At the DFT (r2SCAN) level, monoclinic Hf4TeSe3 (C2) shows a calculated energy band gap of 0.00 eV.